Li₈Zn₄GaGe₂VS₁₆ (P-42m) by G₀W₀@r2SCAN -> computed band gap by G0W0 3.31 eV